Computed values

According to MACE-MPA-0 (machine-learned potential), B4N2AsP [Pm] has a unit cell volume of 74.91 Å³, a number of formula units Z of 1 and a volume per atom of 9.364 Å³. According to DFT-PBEsol, Mg2Sn2Se3Te [Cm] has a unit cell volume of 397.0 Å³ and a number of atoms in the cell of 16. According to Stillinger-Weber (force field), ordered Cd0.25Hg0.25Zn0.5S [P3m1] has a unit cell volume of 177.9 Å³ and a number of atoms in the cell of 8. At the PET-OMat-S (machine-learned potential) level, WMn2Si [Cmmm] shows a unit cell volume of 97.76 Å³ and a number of atoms in the cell of 8. According to DFT (r2SCAN), BPO4 [P2/c] has a unit cell volume (36 atoms) of 351.4 Å³ and a volume per atom of 9.760 Å³. At the MEAM (force field) level, AlN (aluminum nitride) shows a unit cell volume of 41.76 Å³ and a number of atoms in the cell of 4. At the PET-OMAD-S (machine-learned potential) level, Sr2AuSb [Fm-3m] shows a unit cell volume (16 atoms) of 466.2 Å³. According to rev-vdW-DF2, SiC (silicon carbide) [P-6m2] has a unit cell volume of 18.24 Å³ and a number of atoms in the cell of 2. At the r2SCAN+rVV10 level, LiPrTe [I4/mmm] shows a unit cell volume (Z = 4) of 309.5 Å³. According to DFT-PBEsol, Sr3SnTi2O9 [P4/mmm] has a unit cell volume (Z = 1) of 188.8 Å³. At the DFT (r2SCAN) level, Sc3Al2N4 [R-3m] shows a unit cell volume (hexagonal axes) of 315.6 Å³ and a number of formula units Z of 3. At the DFT-PBEsol level, Au3Ag2 [C2/m] shows a unit cell volume (Z = 2) of 168.4 Å³ and a volume per atom of 16.84 Å³. According to DFT (r2SCAN), Li4Zr3S8 [R-3m] has a unit cell volume (hexagonal axes) of 859.9 Å³, a number of formula units Z of 3 and a volume per atom of 19.11 Å³. According to r2SCAN+D3(BJ)-ATM, ZrTiSi2O8 [C222] has a unit cell volume of 255.3 Å³ and a number of formula units Z of 2. According to DFT (LDA), ordered W0.25Mo0.75S2 [P-6m2] has a unit cell volume of 203.3 Å³, a number of atoms in the cell of 12 and a volume per atom of 16.94 Å³. According to MS2, cubic caesium cadmium chloride [Pm-3m] has a unit cell volume of 146.0 Å³ and a number of atoms in the cell of 5. According to DFT (r2SCAN), orthorhombic zinc monoarsenide has a unit cell volume of 310.9 Å³ and a number of atoms in the cell of 16. At the r2SCAN+rVV10 level, spinel CuIn5S8 shows a unit cell volume (56 atoms) of 1221 Å³. At the DFT (r2SCAN) level, LaNi4Cd [F-43m] shows a unit cell volume (24 atoms) of 361.4 Å³. At the DFT-PBEsol level, CmAs [Fm-3m] shows a unit cell volume of 197.1 Å³, a number of atoms in the cell of 8 and a volume per atom of 24.63 Å³. According to DFT (r2SCAN), ThTeS [P-62m] has a unit cell volume (Z = 3) of 238.3 Å³. According to GFN1-xTB (tight binding), SnGeSi4 [I-4m2] has a unit cell volume of 285.4 Å³ and a number of formula units Z of 2. According to PBE+D3(BJ), ZrMo2ReS8 [P3m1] has a unit cell volume (Z = 1) of 219.0 Å³. According to PET-OMat-S (machine-learned potential), K3In2Br5 [I4/mmm] has a unit cell volume of 752.0 Å³, a number of atoms in the cell of 20 and a volume per atom of 37.60 Å³. At the DFT (r2SCAN) level, Nb6MoIr [Amm2] shows a unit cell volume (Z = 2) of 272.5 Å³ and a volume per atom of 17.03 Å³. According to BLYP, BaPbTi2O6 [Amm2] has a unit cell volume (Z = 2) of 280.3 Å³. According to DFT-PBEsol, Sr8SnPbO12 [R-3] has a unit cell volume (hexagonal axes, Z = 3) of 1027 Å³. According to hybrid DFT (HSE06), calcium metaborate-I has a unit cell volume of 312.5 Å³ and a number of atoms in the cell of 28. According to DFT (LDA), CaGe [Cmcm] has a unit cell volume of 185.1 Å³ and a number of atoms in the cell of 8. According to MACE-MPA-0 (machine-learned potential), YNbO4 [I-4m2] has a unit cell volume of 184.2 Å³ and a number of formula units Z of 2. According to DFT-PBEsol, Fe2NiSn [F-43m] has a unit cell volume (16 atoms) of 208.3 Å³. At the DFT-PBEsol level, Cu2CdSiSe4 [Ama2] shows a unit cell volume of 712.1 Å³, a number of formula units Z of 4 and a volume per atom of 22.25 Å³.